Simulation summary

- BaAg$_3$Sn$_2$ in C2/m: DFT (r2SCAN) lightness (L*) 75, a* value 1, b* 1, C* (CIELAB color) 1